Calculated properties

According to r2SCAN+U, RbK2GdV2O8 in P-3m1 (remark: the magnetic order is undecided) has a magnetic moment per formula unit of 7.0 μB. According to HSE, Mg$_2$AlAsN$_4$ in Pmn2$_1$ has a magnetic moment of 0.00 μB/formula unit. According to HSE, CuSbS$_3$ in P2$_1$/c has a magnetic moment per formula unit of 0.00 μB. At the r²SCAN level, ReB2-type WB2 in P63/mmc shows a net moment per formula unit of 0.00 μB. At the r²SCAN level, Ag10Hg3In3 in P-3m1 shows a net moment of 0.00 μB/formula unit. According to r²SCAN, Sr$_8$Ir$_4$CoCu$_3$ in R3m (remark: another spin order may be lower) has a net moment per formula unit of 2.99 μB. According to HSE06+D3, Mg$_3$ZnO$_3$(OH)F in P$\bar{3}$m1 has a total magnetic moment per formula unit of 0.00 μB. According to GGA-PBE, MnCo3 in P4/mmm has a magnetic moment of 8.21 μB/formula unit. According to r2SCAN+rVV10, PtSeS in P3m1 has a magnetic moment per formula unit of 0.00 μB. According to GGA-PBEsol, Gd$_2$Mo$_2$O$_7$ in Fd$\bar{3}$m has a net moment per formula unit of 18.00 μB. According to r²SCAN, LiMgB3C3 in P6322 has a total spin moment of 0.00 μB/formula unit. According to r²SCAN, Sn$_5$Ge$_4$ in P3 has a total spin moment of 0.00 μB per formula unit. According to r2SCAN+rVV10, Na$_5$Fe$_4$O$_8$ in P1 has a magnetic moment of 1.00 μB per formula unit. At the PBE+U level, SrCo$_4$InO$_7$ in Cmc2$_1$ (remark: another spin order may be lower) shows a total spin moment per formula unit of 1.00 μB. According to GGA-PBE, MgFe$_2$O$_3$ in I4/mmm (remark: another spin order may be lower) has a magnetic moment per formula unit of 8.00 μB. According to r²SCAN, WIr$_3$ in Pm$\bar{3}$m has a total magnetic moment of 0.00 μB/formula unit. According to PBE+U, h-LuMnO$_3$ in P6$_3$cm has a magnetic moment per formula unit of 0.00 μB. At the HSE06+D3 level, MnSnSb$_2$ in I$\bar{4}$2d shows a magnetic moment per formula unit of 0.00 μB. At the HSE level, TaVO$_4$ in P2/m (remark: not the ground state) shows a net magnetic moment of 0.00 μB per formula unit. According to r²SCAN, V$_2$ReOsO$_8$ in P2$_1$/m (remark: another spin order may be lower) has a total magnetic moment of 3.0 μB/formula unit. At the r2SCAN+SOC level, RhAu in I4$_1$/amd (remark: another spin order may be lower) shows a net magnetic moment of 1.07 μB per formula unit. At the HSE level, Nd$_2$CuO$_4$ in Fmmm shows a magnetic moment of 0.00 μB per formula unit. According to GGA-PBE, Ba2OsO6 in Fm-3m has a total spin moment per formula unit of 0.00 μB. According to HSE, Ag2S in Cmcm has a total spin moment per formula unit of 0.00 μB. At the r²SCAN level, YNi2Si in Pnma shows a net magnetic moment of 0.00 μB per formula unit. At the GGA-PBE level, Sc$_2$HfCo in Cmcm shows a net magnetic moment of 0.00 μB per formula unit. At the r²SCAN level, Sc4Ru7As6 in Im-3m shows a magnetic moment of 0.56 μB/formula unit. According to r²SCAN, CaSc2Si2 in I4/mmm has a total magnetic moment per formula unit of 0.00 μB. According to PBE+U, GdFe6Sn6 in P6/mmm has a magnetic moment per formula unit of 5.88 μB. According to r2SCAN+rVV10, CaInSe in P4/nmm has a total magnetic moment of 0.00 μB per formula unit. According to GGA-PBE, VCd7Ge in Cmmm has a net magnetic moment of 0.00 μB per formula unit. According to r2SCAN+rVV10, TlCeP$_2$S$_7$ in P2$_1$/c has a net moment of 1.00 μB/formula unit.